PET-OMAD-S (machine-learned potential) predicts that TiPt₂Al (P4mm) has a conventional cell volume (4 atoms) of 61.88 Å³. r2SCAN meta-GGA predicts that Ni2Rh2Zn3 (C2/m) has a conventional cell volume of 175.7 Å³, a number of atoms in the cell of 14 and a volume per atom of 12.55 Å³. Stillinger-Weber (force field) predicts that ordered CdS₀.₅Se₀.₅ (Pmc2₁) has a conventional cell volume of 209.8 Å³, a number of atoms in the cell of 8 and a volume per atom of 26.22 Å³. PBEsol+D3(BJ) predicts that Ag₂CdSnTe₄ (I4̄2m) has a conventional cell volume (Z = 2) of 505.8 Å³. rev-vdW-DF2 predicts that Tl₂CaSe₂ (R3̄m) has a conventional cell volume (hexagonal axes, Z = 3) of 453.6 Å³. r2SCAN meta-GGA gives Hf₆NiGa₂ (P6̄2m) a conventional cell volume (Z = 1) of 172.5 Å³. GGA-PBEsol gives cubic Mg₂Sn a conventional cell volume of 306.3 Å³, a number of atoms in the cell of 12 and a volume per atom of 25.52 Å³. r2SCAN meta-GGA predicts that AgPt₅F₂₈ (P1̄) has a conventional cell volume (Z = 1) of 546.7 Å³.